First-principles data

At the the RPA on formation and cohesion (on r²SCAN's orbitals) level, Cu3Au-type InNi<sub>3</sub> shows a cohesive energy by the RPA of 3.89 eV per atom.
At the the RPA on formation and cohesion (on r²SCAN's orbitals) level, Na2CdTe2 (Ibam) shows a cohesive energy by the RPA of 2.37 eV per atom and a formation energy by the RPA of -0.88 eV per atom.
According to the RPA on formation and cohesion (on r²SCAN's orbitals), larnite (Ca<sub>2</sub>SiO<sub>4</sub>) has a cohesive energy by the RPA of 5.83 eV per atom and a formation energy by the RPA of -3.34 eV per atom. As measured, it has a formation enthalpy of -2255 kJ/mol (β (larnite), 298.15 K).
According to the RPA on formation and cohesion (on r²SCAN's orbitals), hexagonal Nb<sub>2</sub>SiC (P6<sub>3</sub>/mmc) has a cohesive energy by the RPA of 6.99 eV per atom and a formation energy by the RPA of -0.617 eV per atom.